Simulation summary

Crystal, Space group, System, Method, Remark, Result
Pd₂Ta₃(103) slab, I4/mmm, "outermost layer Ta, subsurface Ta and Pd and, on the other side, outermost layer Ta, subsurface Pd", DFT (r2SCAN), -, surface energy averaged over both terminations 2.63 J m-2; mean tensile surface stress τ (in-plane average) 2.3 N/m
Ge₃C, P3m1, -, GFN1-xTB (tight binding), without LO-TO splitting, maximum zone-center phonon frequency (no LO-TO splitting) 500 1/cm
Sc6Rh2Au, Immm, -, DFT (r2SCAN), -, N(EF) including spin-orbit coupling 0.84 per eV per atom
Ti₃Pb₂O₈, C2/m, +1.5% equibiaxial strain in (010), LDA+U, -, calculated Eg^dir 2.370 eV
Tl2CaNpS4, P2/m, -, r2SCAN+rVV10, -, calculated minimum direct energy gap 1.17 eV; calculated band-gap energy (incl. SOC) 0.67 eV
Y5Ge6, Cmmm, "(010) surface, ending in half a plane of Y over Ge", DFT (r2SCAN), -, γ_surf 0.79 J m-2
Na2UTe2O10, C2/m, at 300 K, DFT (r2SCAN), -, phonon frequency at which cumulative κ_lat reaches 50% of the total 57 1/cm; phonon frequency at which cumulative κ_lat reaches 90% of the total 486 1/cm
Ba3ZrS5, I4/mcm, -, r2SCAN+rVV10, -, Vzz(Zr) -3.42 ×10²¹ V/m²; asymmetry parameter of the electric field gradient at Zr 0.00; magnitude of the Zr quadrupole coupling constant 14.6 MHz; highest zero-field quadrupole resonance frequency of the Zr nuclei 4.37 MHz
Br3Cl, P-1, -, r2SCAN+rVV10, -, electron effective mass at 11° from the c axis 0.88 m_0; me* at 12° from [1−10] 1.4 m_0; electron effective mass along [110] 14 m_0
TaNb₁₁, Cmmm, P = 3 GPa, OFR2, -, electronic density of states near the Fermi level (within about 0.4 eV) 1.415 states/eV per atom
Gd₂GeCl₂, P-3m1, -, r2SCAN+rVV10, -, energy above hull (E_hull) 0.0 meV atom⁻¹; atomization energy per atom 4.96 eV/atom; ρ_calc 5.67 g/cm3
Li2ZnF4, Imma, (001) surface, DFT (r2SCAN), -, γ_surf 0.60 J m-2